Crystal & Symmetry & Method & Result \\
\hline
BaNd$_{2}$In$_{2}$O$_{7}$ & P4$_{2}$/mnm, tetragonal & DFT (r2SCAN) & lattice vibrational entropy at 50 K 26 J/(mol K); lattice vibrational entropy at 100 K 89 J/(mol K); lattice vibrational entropy at 200 K 209 J/(mol K); lattice vibrational entropy at 298 K 302 J/(mol K); lattice vibrational entropy at 600 K 493 J/(mol K); lattice vibrational entropy at 1000 K 641 J/(mol K) \\
CuZn$_{15}$ & P$\bar{6}$m2, hexagonal & DFT (r2SCAN) & energy above the convex hull 6 meV/atom; atomisation energy per atom 1.64 eV atom⁻¹; N(E$_{F}$) 0.18 per eV per atom; band value of the electronic specific heat coefficient 6.7 mJ/(mol K²); density ρ 7.86 g/cc \\
NbFe2Pt9 & P4/mmm & DFT (r2SCAN) & energy above the convex hull 0.0 meV/atom; atomisation energy per atom 6.02 eV atom⁻¹; N(E$_{F}$) 0.52 per eV per atom; band value of the electronic specific heat coefficient 14.5 mJ/(mol K²); density ρ 18.07 g/cc; E$_{form}$ (SOC) -0.426 eV atom⁻¹ \\
CaAu$_{2}$GaAl & P4/nmm, tetragonal & DFT (r2SCAN) & energy above the convex hull 14 meV/atom; atomisation energy per atom 3.72 eV atom⁻¹; N(E$_{F}$) 0.38 per eV per atom; band value of the electronic specific heat coefficient 4.45 mJ/(mol K²); density ρ 8.72 g/cc; E$_{form}$ (SOC) -0.668 eV atom⁻¹ \\